{"formula": "AuCu3-type YIn3", "sg": "Pm-3m", "case": "-4.5% biaxial strain in the (001) plane, other dimensions held", "xc": "PBEsol", "density of states within about 0.2 eV of the Fermi level [states/eV per atom]": 0.442, "Drude plasma energy (mean over directions) [eV]": 6.425, "Drude plasma energy (in the basal plane) [eV]": 6.601, "Drude plasma energy (along c) [eV]": 6.059, "resistivity times mean free path, ρλ (mean over directions) [10⁻¹⁶ Ω m²]": 11.26, "resistivity times mean free path, ρλ (in the basal plane) [10⁻¹⁶ Ω m²]": 10.66}